Computed values

vdW-DF2 predicts that Pt3Ni2 (space group P-3m1, no. 164) has a density of states within about 0.2 eV of the Fermi level of 2.274 states/eV per atom.
LDA gives 1T-TiSe2 a density of states within about 0.2 eV of the Fermi level of 0.328 states/eV per atom and a mean Fermi velocity of 4.257 10⁵ m/s.